Si: silicon with 1 B and 2 O added, and 2 Si removed, in charge state −1, structure e8f84a
functional: PBEsol
energy difference ΔE with respect to the starting configuration: -0.28 eV

HfO2: the (−111) surface of monoclinic HfO2 with 3 O and 2 H added, structure bb1f90
functional: PBEsol
energy difference ΔE with respect to the starting configuration: -1.58 eV